{"formula": "Sr2Ga3Si2", "sg": "C2/m", "xc": "DFT-r2SCAN", "energy above hull (E_hull) [meV per atom]": 128, "cohesive energy of the solid [eV/atom]": 3.46, "density of states at the Fermi level [per eV per atom]": 0.35, "band value of the electronic specific heat coefficient [mJ/(mol K²)]": 5.74, "D_calc [g cm⁻³]": 4.47}
{"formula": "Ba6PtAs2N", "sg": "P21/c", "xc": "r2SCAN+rVV10", "energy above hull (E_hull) [meV per atom]": 63, "cohesive energy of the solid [eV/atom]": 4.04, "density of states at the Fermi level [per eV per atom]": 0.09, "band value of the electronic specific heat coefficient [mJ/(mol K²)]": 2.1, "D_calc [g cm⁻³]": 5.74, "ΔE_f with SOC [eV/atom]": -0.982}
{"formula": "Sr2Pd2In", "sg": "C2/c", "xc": "DFT-r2SCAN", "heat capacity at constant volume (50 K) [J/(mol K)]": 66.5, "heat capacity at constant volume (100 K) [J/(mol K)]": 104.0, "heat capacity at constant volume (200 K) [J/(mol K)]": 119.0, "heat capacity at constant volume (298 K) [J/(mol K)]": 122.0, "heat capacity at constant volume (600 K) [J/(mol K)]": 124.0, "heat capacity at constant volume (1000 K) [J/(mol K)]": 124.5}
{"formula": "Sc2HfTiN4", "sg": "P2/m", "xc": "DFT-r2SCAN", "energy above hull (E_hull) [meV per atom]": 27, "cohesive energy of the solid [eV/atom]": 6.86, "density of states at the Fermi level [per eV per atom]": 0.28, "band value of the electronic specific heat coefficient [mJ/(mol K²)]": 5.28, "D_calc [g cm⁻³]": 7.08, "ΔE_f with SOC [eV/atom]": -2.080}
{"formula": "Mg3RhIr2Sn3", "sg": "P-62m", "xc": "DFT-r2SCAN", "energy above hull (E_hull) [meV per atom]": 55, "cohesive energy of the solid [eV/atom]": 4.26, "density of states at the Fermi level [per eV per atom]": 0.44, "band value of the electronic specific heat coefficient [mJ/(mol K²)]": 9.27, "D_calc [g cm⁻³]": 9.44, "ΔE_f with SOC [eV/atom]": -0.400}
{"formula": "YScCr2B8", "sg": "P2/m", "xc": "DFT-r2SCAN", "energy above hull (E_hull) [meV per atom]": 10, "cohesive energy of the solid [eV/atom]": 6.10, "density of states at the Fermi level [per eV per atom]": 0.04, "band value of the electronic specific heat coefficient [mJ/(mol K²)]": 1.2, "D_calc [g cm⁻³]": 4.77}
{"formula": "Ni3Zn7", "sg": "C2/m", "xc": "DFT-r2SCAN", "energy above hull (E_hull) [meV per atom]": 38, "cohesive energy of the solid [eV/atom]": 2.60, "density of states at the Fermi level [per eV per atom]": 0.38, "band value of the electronic specific heat coefficient [mJ/(mol K²)]": 8.9, "D_calc [g cm⁻³]": 8.49}
{"formula": "Ti3Nb2Pd", "sg": "P4/mmm", "xc": "DFT-r2SCAN", "energy above hull (E_hull) [meV per atom]": 50, "cohesive energy of the solid [eV/atom]": 5.35, "density of states at the Fermi level [per eV per atom]": 1.03, "band value of the electronic specific heat coefficient [mJ/(mol K²)]": 14.64, "D_calc [g cm⁻³]": 7.17}
{"formula": "CV2", "sg": "Pbcn", "case": "at 10 GPa", "xc": "PBEsol+DMFT", "Sommerfeld constant [mJ/(mol K²)]": 4.344, "observed": "VC0.5 (alloy, orthorhombic, Pbcn) at ambient pressure: Sommerfeld coefficient 2.27 mJ/(mol K²)"}
{"formula": "Sr3Ag2In4", "sg": "C2/m", "xc": "DFT-r2SCAN", "energy above hull (E_hull) [meV per atom]": 8, "cohesive energy of the solid [eV/atom]": 2.81, "density of states at the Fermi level [per eV per atom]": 0.45, "band value of the electronic specific heat coefficient [mJ/(mol K²)]": 9.54, "D_calc [g cm⁻³]": 6.06}
{"formula": "FeCuN", "sg": "P4/nmm", "xc": "PBEsol+DMFT", "Sommerfeld constant [mJ/(mol K²)]": 19.749}
{"formula": "IrPt2Pd", "sg": "P4/mmm", "case": "on the lattice of CoPt2Pd", "xc": "PBEsol+DMFT", "Sommerfeld constant [mJ/(mol K²)]": 16.548}
{"formula": "Ag4Au4Te", "sg": "I4/mmm", "xc": "DFT-r2SCAN", "energy above hull (E_hull) [meV per atom]": 92, "cohesive energy of the solid [eV/atom]": 3.04, "density of states at the Fermi level [per eV per atom]": 0.31, "band value of the electronic specific heat coefficient [mJ/(mol K²)]": 6.48, "D_calc [g cm⁻³]": 13.4, "ΔE_f with SOC [eV/atom]": 0.014}
{"formula": "ordered W0.25Mo0.75SeS", "sg": "P3m1", "xc": "r2SCAN+rVV10", "entropy of lattice vibrations at 50 K [J/(mol K)]": 5.1, "entropy of lattice vibrations at 100 K [J/(mol K)]": 19.2, "entropy of lattice vibrations at 200 K [J/(mol K)]": 50.7, "entropy of lattice vibrations at 298 K [J/(mol K)]": 75.3, "entropy of lattice vibrations at 600 K [J/(mol K)]": 124.2, "entropy of lattice vibrations at 1000 K [J/(mol K)]": 161.7}
{"formula": "Ba8PtAs2", "sg": "C2/m", "xc": "DFT-r2SCAN", "energy above hull (E_hull) [meV per atom]": 77, "cohesive energy of the solid [eV/atom]": 3.27, "density of states at the Fermi level [per eV per atom]": 0.72, "band value of the electronic specific heat coefficient [mJ/(mol K²)]": 18.6, "D_calc [g cm⁻³]": 4.48, "ΔE_f with SOC [eV/atom]": -0.737}
{"formula": "MgLaFe2Sb2", "sg": "P-3m1", "xc": "PBEsol+DMFT", "Sommerfeld constant [mJ/(mol K²)]": 37.644}
{"formula": "AlAsO4", "sg": "I-4", "xc": "DFT-r2SCAN", "heat capacity at constant volume (50 K) [J/(mol K)]": 18.0, "heat capacity at constant volume (100 K) [J/(mol K)]": 41.4, "heat capacity at constant volume (200 K) [J/(mol K)]": 76.8, "heat capacity at constant volume (298 K) [J/(mol K)]": 99.6, "heat capacity at constant volume (600 K) [J/(mol K)]": 130.8, "heat capacity at constant volume (1000 K) [J/(mol K)]": 142.2}
{"formula": "ZrTiSn(001) surface", "sg": "P4/nmm", "case": "t_film = 7.7 Å", "xc": "PBEsol+DMFT", "Sommerfeld constant [mJ/(mol K²)]": 5.250}
{"formula": "Cs3PbBi2", "sg": "Ibam", "xc": "r2SCAN+rVV10", "energy above hull (E_hull) [meV per atom]": 84, "cohesive energy of the solid [eV/atom]": 2.20, "density of states at the Fermi level [per eV per atom]": 0.51, "band value of the electronic specific heat coefficient [mJ/(mol K²)]": 7.20, "D_calc [g cm⁻³]": 5.65, "ΔE_f with SOC [eV/atom]": -0.460}
{"formula": "CoNi2Pb", "sg": "P4/mmm", "xc": "PBEsol+DMFT", "Sommerfeld constant [mJ/(mol K²)]": 50.48}
{"formula": "ordered TiTe1.5Se0.5", "sg": "P-3m1", "xc": "r2SCAN+rVV10", "energy above hull (E_hull) [meV per atom]": 12, "cohesive energy of the solid [eV/atom]": 4.28, "density of states at the Fermi level [per eV per atom]": 0.37, "band value of the electronic specific heat coefficient [mJ/(mol K²)]": 2.64, "D_calc [g cm⁻³]": 5.89, "ΔE_f with SOC [eV/atom]": -0.939}
{"formula": "La2Co3CuGe4", "sg": "P-4m2", "xc": "DFT-r2SCAN", "energy above hull (E_hull) [meV per atom]": 11, "cohesive energy of the solid [eV/atom]": 4.69, "density of states at the Fermi level [per eV per atom]": 0.49, "band value of the electronic specific heat coefficient [mJ/(mol K²)]": 11.5, "D_calc [g cm⁻³]": 7.63}
{"formula": "CaPtAuIn2", "sg": "P4/nmm", "xc": "DFT-r2SCAN", "energy above hull (E_hull) [meV per atom]": 80, "cohesive energy of the solid [eV/atom]": 3.86, "density of states at the Fermi level [per eV per atom]": 0.47, "band value of the electronic specific heat coefficient [mJ/(mol K²)]": 5.60, "D_calc [g cm⁻³]": 9.55, "ΔE_f with SOC [eV/atom]": -0.649}
{"formula": "ZrCuSn", "sg": "P63mc", "xc": "DFT-r2SCAN", "energy above hull (E_hull) [meV per atom]": 9, "cohesive energy of the solid [eV/atom]": 4.71, "density of states at the Fermi level [per eV per atom]": 0.39, "band value of the electronic specific heat coefficient [mJ/(mol K²)]": 2.76, "D_calc [g cm⁻³]": 8.06, "ΔE_f with SOC [eV/atom]": -0.424}